Computed values

Ru2MgTb3 (space group P4/mmm)
functional: r2SCAN
unit cell volume: 135.5 Å³
number of atoms in the cell: 6

CdSbSe2I (space group C2/m)
functional: r2SCAN
unit cell volume (Z = 4): 594.4 Å³
volume per atom: 29.72 Å³

InAgSeTe (space group I212121)
functional: PBEsol
unit cell volume: 480.9 Å³
number of atoms in the cell: 16
volume per atom: 30.06 Å³

Hf2In2N (space group R-3m)
functional: r2SCAN
unit cell volume (hexagonal axes, Z = 6): 558.6 Å³

Ga2Cu2SiGeSe8 (space group C2)
functional: r2SCAN
unit cell volume (28 atoms): 659.1 Å³
volume per atom: 23.54 Å³

zinc-blende CdTe
functional: bond-order (force field)
unit cell volume (Z = 4): 272.7 Å³

Ga5Co3Sc2 (space group Ibam)
functional: r2SCAN
unit cell volume (40 atoms): 597.6 Å³

Sn2AgPd2 (space group P-3m1)
functional: optB88-vdW
unit cell volume (5 atoms): 105.4 Å³